Simulation summary

Ga4AlP3Sb2 (R3m) by HISS => unit cell volume (hexagonal axes, 30 atoms) 696.3 Å³, volume per atom 23.21 Å³